monoclinic ZnAl2SiO6 (#15)
functional: r²SCAN
phonon entropy S_ph(50 K): 12 J/(mol K)
phonon entropy S_ph(100 K): 41 J/(mol K)
phonon entropy S_ph(200 K): 106 J/(mol K)
phonon entropy S_ph(298 K): 163 J/(mol K)
phonon entropy S_ph(600 K): 298 J/(mol K)
phonon entropy S_ph(1000 K): 415 J/(mol K)

orthorhombic intermetallic CaIrGa (#62)
functional: r²SCAN
distance to the convex hull: 0.0 meV/atom
cohesive energy per atom: 4.69 eV atom⁻¹
electronic DOS g(E_F): 0.43 per eV per atom
bare Sommerfeld coefficient: 3.00 mJ/(mol K²)
ρ: 8.72 g cm⁻³
energy of formation including the spin-orbit interaction: -0.651 eV atom⁻¹

orthorhombic platinum gold zirconium oxide PtAu2ZrO5 (#31)
functional: PET-OMat, harmonic, on a structure that the potential relaxed and DFT didn't
upper edge divided by lower edge of the lowest-frequency gap in the phonon spectrum computed with a machine-learning force field (1 without a gap): 1
zero-point energy from a machine-learned potential: 58.1 meV/atom
S_vib (298 K, MLIP): 226.8 J/(mol K)

monoclinic technetium palladium oxide TcPdO4 (#14)
functional: PBEsol+DMFT
electronic specific heat coefficient C_el/T: 14.232 mJ/(mol K²)

Ag14InGa (Amm2)
functional: r²SCAN
distance to the convex hull: 18 meV/atom
cohesive energy per atom: 2.84 eV atom⁻¹
electronic DOS g(E_F): 0.29 per eV per atom
bare Sommerfeld coefficient: 10.9 mJ/(mol K²)
ρ: 10.04 g cm⁻³

monoclinic sodium lithium manganese selenide NaLiMnSe3 (#11)
functional: r²SCAN
distance to the convex hull: 75 meV/atom
cohesive energy per atom: 3.20 eV atom⁻¹
electronic DOS g(E_F): 0.12 per eV per atom
bare Sommerfeld coefficient: 1.74 mJ/(mol K²)
ρ: 4.29 g cm⁻³

monoclinic intermetallic Ca4Pd3Ag2 (#12)
functional: r²SCAN
distance to the convex hull: 89 meV/atom
cohesive energy per atom: 3.41 eV atom⁻¹
electronic DOS g(E_F): 0.40 per eV per atom
bare Sommerfeld coefficient: 8.46 mJ/(mol K²)
ρ: 5.62 g cm⁻³

LiMg2Si4N7 (P21)
functional: r²SCAN, harmonic
upper-to-lower edge frequency ratio of the lowest phonon band gap (r2SCAN, 1 if no gap): 1
r2SCAN-calculated energy of zero-point motion: 102.2 meV/atom
harmonic vibrational entropy at 298 K from r2SCAN: 144 J/(mol K)

rhombohedral indium tin telluride InSnTe2 (#166)
functional: r²SCAN+rVV10
distance to the convex hull: 40 meV/atom
cohesive energy per atom: 3.10 eV atom⁻¹
electronic DOS g(E_F): 0.43 per eV per atom
bare Sommerfeld coefficient: 4.08 mJ/(mol K²)
ρ: 6.62 g cm⁻³
energy of formation including the spin-orbit interaction: -0.312 eV atom⁻¹

rhombohedral magnesium cadmium sulfide MgCdS2 (#166)
functional: r²SCAN
constant-volume heat capacity (Cv, 50 K): 24.8 J/(mol K)
constant-volume heat capacity (Cv, 100 K): 58.8 J/(mol K)
constant-volume heat capacity (Cv, 200 K): 85.2 J/(mol K)
constant-volume heat capacity (Cv, 298 K): 92.8 J/(mol K)
constant-volume heat capacity (Cv, 600 K): 98.0 J/(mol K)
constant-volume heat capacity (Cv, 1000 K): 99.2 J/(mol K)

orthorhombic intermetallic Hf3Ti3Al2 (#47)
functional: r²SCAN
distance to the convex hull: 40 meV/atom
cohesive energy per atom: 5.28 eV atom⁻¹
electronic DOS g(E_F): 0.86 per eV per atom
bare Sommerfeld coefficient: 16.16 mJ/(mol K²)
ρ: 8.25 g cm⁻³
energy of formation including the spin-orbit interaction: -0.238 eV atom⁻¹

monoclinic rubidium calcium cadmium oxide Rb2CaCd2O4 (#12)
functional: r²SCAN
constant-volume heat capacity (Cv, 50 K): 63.0 J/(mol K)
constant-volume heat capacity (Cv, 100 K): 119.7 J/(mol K)
constant-volume heat capacity (Cv, 200 K): 177.3 J/(mol K)
constant-volume heat capacity (Cv, 298 K): 199.8 J/(mol K)
constant-volume heat capacity (Cv, 600 K): 217.8 J/(mol K)
constant-volume heat capacity (Cv, 1000 K): 222.3 J/(mol K)

orthorhombic K2Cu(CO3)2 (#43)
functional: r²SCAN
phonon entropy S_ph(50 K): 26 J/(mol K)
phonon entropy S_ph(100 K): 80 J/(mol K)
phonon entropy S_ph(200 K): 172 J/(mol K)
phonon entropy S_ph(298 K): 239 J/(mol K)
phonon entropy S_ph(600 K): 385 J/(mol K)
phonon entropy S_ph(1000 K): 510 J/(mol K)

orthorhombic intermetallic Zr5Ir2In4 (#55)
functional: r²SCAN
distance to the convex hull: 0.0 meV/atom
cohesive energy per atom: 5.43 eV atom⁻¹
electronic DOS g(E_F): 0.25 per eV per atom
bare Sommerfeld coefficient: 6.5 mJ/(mol K²)
ρ: 9.46 g cm⁻³
energy of formation including the spin-orbit interaction: -0.677 eV atom⁻¹

orthorhombic intermetallic WIr2Co (#40)
functional: PBEsol+DMFT
electronic specific heat coefficient C_el/T: 9.840 mJ/(mol K²)

NaLi2Sb (Fm-3m)
functional: r²SCAN
phonon entropy S_ph(50 K): 12.4 J/(mol K)
phonon entropy S_ph(100 K): 39.6 J/(mol K)
phonon entropy S_ph(200 K): 87.6 J/(mol K)
phonon entropy S_ph(298 K): 122.4 J/(mol K)
phonon entropy S_ph(600 K): 188.8 J/(mol K)
phonon entropy S_ph(1000 K): 238.8 J/(mol K)

orthorhombic intermetallic Hf2Ni3Al5 (#36)
functional: r²SCAN
distance to the convex hull: 53 meV/atom
cohesive energy per atom: 5.07 eV atom⁻¹
electronic DOS g(E_F): 0.37 per eV per atom
bare Sommerfeld coefficient: 8.8 mJ/(mol K²)
ρ: 7.47 g cm⁻³
energy of formation including the spin-orbit interaction: -0.606 eV atom⁻¹

Tb3Si2S8I (C2/c)
functional: r²SCAN
phonon entropy S_ph(50 K): 56 J/(mol K)
phonon entropy S_ph(100 K): 153 J/(mol K)
phonon entropy S_ph(200 K): 312 J/(mol K)
phonon entropy S_ph(298 K): 428 J/(mol K)
phonon entropy S_ph(600 K): 655 J/(mol K)
phonon entropy S_ph(1000 K): 830 J/(mol K)

orthorhombic lanthanum iron carbide LaFe2C2 (#69)
functional: PBEsol+DMFT
electronic specific heat coefficient C_el/T: 8.435 mJ/(mol K²)

CuInSTe (I212121)
functional: r²SCAN
lowest zone-center optical phonon frequency (negative if imaginary): 58.20 cm⁻¹
orientation-averaged linear thermal expansion coefficient α_L(300 K): 8.873 ×10⁻⁶ K⁻¹
heat-capacity-weighted average of the mode Grüneisen parameters at 300 K: 1.018
isobaric heat capacity at 300 K: 95.52 J/(mol K)
S_298.15: 155.92 J/(mol K)

ScCuAuIn (F-43m)
functional: r²SCAN
distance to the convex hull: 58 meV/atom
cohesive energy per atom: 3.95 eV atom⁻¹
electronic DOS g(E_F): 0.37 per eV per atom
bare Sommerfeld coefficient: 3.52 mJ/(mol K²)
ρ: 9.85 g cm⁻³
energy of formation including the spin-orbit interaction: -0.525 eV atom⁻¹

tetragonal Ca8As5P (#82)
functional: r²SCAN+rVV10
distance to the convex hull: 50 meV/atom
cohesive energy per atom: 3.94 eV atom⁻¹
electronic DOS g(E_F): 0.75 per eV per atom
bare Sommerfeld coefficient: 24.6 mJ/(mol K²)
ρ: 3.48 g cm⁻³

orthorhombic intermetallic Ta2VPt3 (#51)
functional: r²SCAN
distance to the convex hull: 0.0 meV/atom
cohesive energy per atom: 6.96 eV atom⁻¹
electronic DOS g(E_F): 0.50 per eV per atom
bare Sommerfeld coefficient: 7.02 mJ/(mol K²)
ρ: 17.67 g cm⁻³
energy of formation including the spin-orbit interaction: -0.691 eV atom⁻¹

orthorhombic Cu(PF6)F (#74)
functional: r²SCAN
phonon entropy S_ph(50 K): 27.9 J/(mol K)
phonon entropy S_ph(100 K): 66.6 J/(mol K)
phonon entropy S_ph(200 K): 135.9 J/(mol K)
phonon entropy S_ph(298 K): 194.4 J/(mol K)
phonon entropy S_ph(600 K): 324.9 J/(mol K)
phonon entropy S_ph(1000 K): 432.9 J/(mol K)

orthorhombic intermetallic SrPd2Ag10 (#69)
functional: r²SCAN
distance to the convex hull: 32 meV/atom
cohesive energy per atom: 3.10 eV atom⁻¹
electronic DOS g(E_F): 0.30 per eV per atom
bare Sommerfeld coefficient: 9.2 mJ/(mol K²)
ρ: 9.36 g cm⁻³

CrB-type niobium monoboride (NbB), +4.5% shear strain between [001] and [010]
functional: PBEsol+DMFT
electronic specific heat coefficient C_el/T: 1.276 mJ/(mol K²)
experimental value: unstrained NbB (Cmcm): Sommerfeld coefficient = 1.55 mJ/(mol K²)

hexagonal intermetallic CaEuPd4Tl2 (#187)
functional: r²SCAN
distance to the convex hull: 12 meV/atom
cohesive energy per atom: 3.68 eV atom⁻¹
electronic DOS g(E_F): 0.54 per eV per atom
bare Sommerfeld coefficient: 10.16 mJ/(mol K²)
ρ: 9.94 g cm⁻³
energy of formation including the spin-orbit interaction: -0.588 eV atom⁻¹

hexagonal Cs2TiGe3O9 (#176)
functional: r²SCAN
constant-volume heat capacity (Cv, 50 K): 74 J/(mol K)
constant-volume heat capacity (Cv, 100 K): 146 J/(mol K)
constant-volume heat capacity (Cv, 200 K): 236 J/(mol K)
constant-volume heat capacity (Cv, 298 K): 285 J/(mol K)
constant-volume heat capacity (Cv, 600 K): 344 J/(mol K)
constant-volume heat capacity (Cv, 1000 K): 362 J/(mol K)

tetragonal barium palladium platinum antimonide Ba2PdPt4Sb3 (#115)
functional: r²SCAN
distance to the convex hull: 32 meV/atom
cohesive energy per atom: 4.65 eV atom⁻¹
electronic DOS g(E_F): 0.52 per eV per atom
bare Sommerfeld coefficient: 12.2 mJ/(mol K²)
ρ: 10.81 g cm⁻³
energy of formation including the spin-orbit interaction: -0.768 eV atom⁻¹

hexagonal intermetallic BaCu3Zn2 (#191)
functional: r²SCAN
distance to the convex hull: 80 meV/atom
cohesive energy per atom: 2.83 eV atom⁻¹
electronic DOS g(E_F): 0.43 per eV per atom
bare Sommerfeld coefficient: 6.12 mJ/(mol K²)
ρ: 7.12 g cm⁻³

trigonal rubidium sodium nickel chloride Rb2NaNiCl6 (#164)
functional: r²SCAN+U+rVV10
distance to the convex hull: 72 meV/atom
electronic DOS g(E_F): 0.22 per eV per atom
bare Sommerfeld coefficient: 5.3 mJ/(mol K²)
ρ: 2.98 g cm⁻³

triclinic strontium iron cobalt carbide Sr6FeCoC8 (#2), on the lattice of Ba6FeCoC8
functional: PBEsol+DMFT
electronic specific heat coefficient C_el/T: 52.78 mJ/(mol K²)